First-principles data

- PdGa$_3$(100) slab (space group Cmcm), 8.5 Å film: DFT (PBEsol) surface energy 1.0 J/m2
- TiOF (space group P21/c): r²SCAN+rVV10 density 4.03 g/cm³, energy above competing phases 23 meV/atom, cohesive energy 6.29 eV/atom, states at Fermi level 0.33 per eV per atom; vs measured: TiOF (rutile, P42/mnm): density 4.22 g/cm³ (X-ray density, X-ray cell)